Formula & Symmetry & Theory & Cell volume per atom [Å³ per atom] \\
\hline
WZr4TiN6 & P4mm, no. 99 & r²SCAN+D3(BJ)-ATM & 11 \\
Sc3RhS6 & R-3, no. 148 & r²SCAN & 20 \\